Computed values

At the r2SCAN+rVV10 level, PtGe2 (110) on a ferroelectric orthorhombic ZrO2 (110) substrate shows a closest atomic contact across the interface of 1.89 Å and an interface dipole potential step ΔV of 1.35 eV.
According to r2SCAN+rVV10, NaF (100) on a SiO2 (110) [I-42d] substrate has a closest atomic contact across the interface of 1.62 Å.